First-principles data

1. monoclinic HfO₂ (P2₁/c, no. 14), In(Hf)-Si(Hf) complex: PBE0 (remark: some electrons of In_Hf–Si_Hf(-2) may be the host's own) ε(2−/−) − E_v 5.29 eV
2. MgAuZn (P63/mmc): r2SCAN meta-GGA atomic volume 17 Å^3/atom
3. weberite-type Na₂O₇Te₂, CB electrons: r²SCAN + SOC absolute Seebeck coefficient S(T = 300 K) at doping level N = 1e+18 cm⁻³ -390 μV K⁻¹, absolute Seebeck coefficient S(T = 300 K) at doping level N = 1e+19 cm⁻³ -201 μV K⁻¹, absolute Seebeck coefficient S(T = 300 K) at doping level N = 1e+20 cm⁻³ -63 μV K⁻¹
4. AlAs₂Ga₅P₄ (0 1 0) surface (Cm, no. 8), 5.8 Å thick film: HISS+SOC calculated direct gap E_g,dir 1.446 eV
5. NaBiO2 (C2/c): r2SCAN meta-GGA electron–LO-phonon coupling constant α_e 1.61, conduction-band polaron binding energy 84 meV, polaronic electron mass 0.56 m_e, Frohlich coupling strength for holes 2.39, polaronic binding energy of a hole 124 meV, hole effective mass including the polaron correction 1.5 m_e
6. As₂Cs₈Se (Immm, no. 71): r²SCAN+rVV10 atomic volume 43 Å^3/atom
7. manganese palladium sulfide Mn₅PdS₈ (F-43m, no. 216): r2SCAN meta-GGA largest atomic magnetic moment 3.96 Bohr magnetons, J_s 0.41 T, magnitude of the spin polarisation P at the Fermi energy 91 %, E(lowest non-FM order) − E(FM) -25 meV per magnetic atom
8. C₁₂H₉NO₃S₂ (P-1, no. 2): r²SCAN+rVV10 valence-band separation E_v1 − E_v2 0.20 eV
9. barium phosphide BaP₃ (C2/m, no. 12): r²SCAN shifted to the HSE06 gap refractive index extrapolated to infinite wavelength 3.03, optical dielectric constant 9.21, real part of the complex refractive index at 589 nm 3.62, Δn(λ → ∞) 0.352, refractive-index anisotropy at 589 nm 0.490, direct absorption edge (α = 1 μm⁻¹) 1.62 eV
10. Cu₃GeS₄ (1 0 5) surface (I-42m, no. 121): r²SCAN+rVV10 γ_surf 0.8 J/m^2
11. AsGeO₄Tl (P2₁/m, no. 11): r²SCAN+rVV10 energy above the convex hull 99 meV per atom, E_coh per atom 4.37 eV per atom, crystal density 5.55 g/cm³, formation energy with SOC -1.359 eV per atom
12. intermetallic TaRh₂ (1 0 1) surface (I4₁/amd, no. 141), 7.6 Å thick film: HISS DOS within ~0.2 eV of E_F 0.477 states/eV per atom
13. weberite-type Ho₃O₇Ta, T = 300 K: r2SCAN meta-GGA phononic part of the thermal conductivity for heat flow along the crystallographic a axis 2.1 W/(m·K), lattice thermal conductivity along the b axis 2.3 W/(m·K), lattice thermal conductivity along the c axis 3.3 W/(m·K)
14. BrH₈ISb₂ (P4mm, no. 99): r²SCAN+D3(BJ) atomic volume 16 Å^3/atom
15. VCo2Ni (R-3m): r2SCAN meta-GGA V c-axis RMS displacement at 298 K 0.065 Å, u_rms of V perpendicular to c at 298 K 0.062 Å, Co c-axis RMS displacement at 298 K 0.060 Å, u_rms of Co perpendicular to c at 298 K 0.059 Å, Ni c-axis RMS displacement at 298 K 0.064 Å, u_rms of Ni perpendicular to c at 298 K 0.064 Å
16. vanadium silicide VSi₂ (Cmcm, no. 63): r2SCAN meta-GGA crystal density 4.60 g/cm³, E_coh per atom 4.94 eV per atom, electronic DOS g(E_F) 0.451 per eV per atom [measured: VSi2 (C40, P6222): density 4.71 g/cm³ (calculated from X-ray cell)]
17. zinc gold indium sulfide Zn₂AuInS₄ (I-42m, no. 121): r2SCAN meta-GGA m_e* 0.15 m_e
18. C₆H₆N₂O₄S (P2₁, no. 4): HSE06 hybrid DFT calculated smallest direct band-gap energy E_g,dir 4.17 eV, bandgap calculated with spin–orbit coupling (SOC) 4.17 eV
19. potassium manganese vanadium oxide K₂MnV₄O₁₂ (P2₁/c, no. 14): HSE06 hybrid DFT size of the largest magnetic moment inside any manganese atomic sphere 4.15 Bohr magnetons
20. Sr3Ge2As4 (P21/c): r²SCAN+rVV10 and r²SCAN wavenumber of the most intense infrared band 253 cm^-1, intensity of the strongest IR band 268 km/mol, ΣI_IR 2217 km/mol, maximum polar-mode LO frequency ω_LO 280 cm^-1
21. Br₂Cs₃KO (Immm, no. 71): r²SCAN+rVV10 shifted to the HSE06 gap refractive index extrapolated to infinite wavelength 1.67, optical dielectric constant 2.79, real part of the complex refractive index at 589 nm 1.71, Δn(λ → ∞) 0.079, refractive-index anisotropy at 589 nm 0.105, direct absorption edge (α = 1 μm⁻¹) 3.10 eV
22. Ni4Cu3Al (I4/mmm), (100) surface, 3.6 Å film: HSE06 hybrid DFT calculated band-gap energy 0.0 eV
23. As₃BiCa₃Mg₆Sb₂ (P31m, no. 157): BEEF-vdW calculated band-gap energy 0.9 eV
24. lanthanum zinc oxide La₃ZnO (Imma, no. 74): r²SCAN+rVV10 second-order elastic constant C11 110 GPa, second-order elastic constant C12 41.4 GPa, second-order elastic constant C13 57.8 GPa, second-order elastic constant C22 99.7 GPa, second-order elastic constant C23 54.2 GPa, second-order elastic constant C33 98.5 GPa